Computed values

Ni2Zn11 (Ni → Fe substitution at 2 of 4 Ni sites)
functional: r²SCAN
volume change on forming from the elements: -3.67 %
heat of formation: -0.0852 eV/atom
energy above competing phases: 0.0027 eV/atom

Ni3Sn alloyed with Cu at 4 of 18 Ni positions and Sb at 2 of 6 Sn positions
functional: r²SCAN
volume change on forming from the elements: -16.00 %
heat of formation: -0.1035 eV/atom
energy above competing phases: 0.0496 eV/atom

Pd13Pb9
functional: r²SCAN
volume change on forming from the elements: -10.9 %
heat of formation: -598 kJ/mol
energy above competing phases: 20.9 kJ/mol
Young's modulus: 61.1 GPa
bulk modulus: 105 GPa
shear modulus: 22 GPa

Au8Al3 (Au → Ag substitution at 3 of 32 Au sites)
functional: r²SCAN
volume change on forming from the elements: -1.85 %
heat of formation: -0.271 eV/atom
energy above competing phases: -0.0034 eV/atom

Cu7In3 (In → Al substitution at 2 of 12 In sites)
functional: r²SCAN
volume change on forming from the elements: -8.62 %
heat of formation: -0.0628 eV/atom
energy above competing phases: 0.0074 eV/atom

Pt2Al
functional: r²SCAN
volume change on forming from the elements: -5.70 %
heat of formation: -262.2 kJ/mol
energy above competing phases: -6.0 kJ/mol

CuGa2 alloyed with Ag at 1 of 7 Cu positions and Sb at 3 of 14 Ga positions
functional: r²SCAN
remark: it fails the test of stability
volume change on forming from the elements: -5.41 %
heat of formation: 0.0223 eV/atom
energy above competing phases: 0.15 eV/atom

NiBi2
functional: r²SCAN
volume change on forming from the elements: -14.1 %
heat of formation: 6.12 kJ/mol
energy above competing phases: 6.0 kJ/mol

Cu6Sn5 alloyed with Ni at 4 of 12 Cu positions and Al at 5 of 10 Sn positions
functional: r²SCAN
remark: it fails the test of stability
volume change on forming from the elements: -2.69 %
heat of formation: -0.192 eV/atom
energy above competing phases: 0.11 eV/atom

CoGa
functional: r²SCAN
volume change on forming from the elements: -22.3 %
heat of formation: -35.4 kJ/mol
energy above competing phases: -10.4 kJ/mol

PtZn (Pt → Pd substitution at 3 of 10 Pt sites)
functional: r²SCAN
volume change on forming from the elements: -4.91 %
heat of formation: -0.6270 eV/atom
energy above competing phases: -0.0035 eV/atom

AuSn4 alloyed with Fe at 1 of 4 Au positions and Zn at 6 of 16 Sn positions
functional: r²SCAN
remark: it fails the test of stability
volume change on forming from the elements: 5.40 %
heat of formation: -0.0206 eV/atom
energy above competing phases: 0.077 eV/atom